DFT results

PET-OMAD-S (machine-learned potential) predicts that ordered Ga₀.₅Al₀.₅N [R3m] has a lowest optical phonon at the zone centre (negative if imaginary) of 110.7 cm⁻¹, a mean linear thermal expansion coefficient at 300 K of 3.713 10⁻⁶/K, a thermal expansion coefficient across the c axis at 300 K of 3.840 10⁻⁶/K, a thermal expansion coefficient along the c axis at 300 K of 3.458 10⁻⁶/K, a mean Grüneisen parameter at 300 K of 0.826 and a heat capacity at constant pressure at 300 K of 33.42 J/(mol K). PBEsol predicts that AuPd [Pmmn] has a lowest optical phonon at the zone centre (negative if imaginary) of 75.65 cm⁻¹, a mean linear thermal expansion coefficient at 300 K of 11.37 10⁻⁶/K, a mean Grüneisen parameter at 300 K of 2.486, a heat capacity at constant pressure at 300 K of 50.56 J/(mol K) and an entropy at 298.15 K of 80.78 J/(mol K).